beta-SrCN₂ was studied in r2SCAN with the gap of HSE06, with independent particles, where its film's extinction coefficient k at 193 nm equals 0.44 and its film's refractive index n at 193 nm equals 2.36.
intermetallic Ca₁₂MgAg₅ in Immm, #71 was studied in r2SCAN, with independent particles, where its film's extinction coefficient k at 193 nm equals 1.30, its film's refractive index n at 193 nm equals 0.85 and its thickness for an optical density of 3 at 193 nm equals 87 nm.